DFT results

r2SCAN predicts that CsRu(SO4)2 [C2/m] has a total magnetic moment of 0.00 μB per formula unit.
r2SCAN+U predicts that PbNi2O3 [#129] has a total magnetic moment of 0.00 μB per formula unit.
r2SCAN predicts that Cs8Mg32Sb3As21 [#123] has a total magnetic moment of 0.00 μB per formula unit.
r2SCAN+U gives Ba8Cu3(HAsO4)(AsO4)6(SO4) [#1] (remark: the magnetic order is undecided) a total magnetic moment of 1.00 μB per formula unit.